Calculated properties

Compound; Symmetry; Functional; Result
PtPdSn8; C222; PBE; volume of the unit cell (20 atoms) 494.9 Å³
LuNi₃Sn₂; P6̄2m; r2SCAN; "volume of the conventional unit cell 303.3 Å³; number of atoms in the cell 18"
Zn₂Fe₃RhO₈; P4₃32; r2SCAN+U; unit cell volume (56 atoms) 604.8 Å³
NaTl₃; Pm3̄m; MACE-MPA-0 (machine-learned potential); "volume of the unit cell (Z = 1) 117.9 Å³; volume per atom 29.48 Å³"
Nb₃VSn₂; Amm2; PET-OMat-S (machine-learned potential); "conventional cell volume 223.9 Å³; number of formula units Z 2"
PdFe₈; I4/mmm; HSE06; "unit cell volume 227.9 Å³; number of formula units Z 2; volume per atom 12.66 Å³"
Sr₃(VO)₂(AsO₄)₄; P1; r2SCAN+U; unit cell volume (Z = 1) 358.0 Å³
MgAu₇Al₂; I4/mmm; PET-MAD-S 1.6 (machine-learned potential); "cell volume 363.7 Å³; number of formula units Z 2"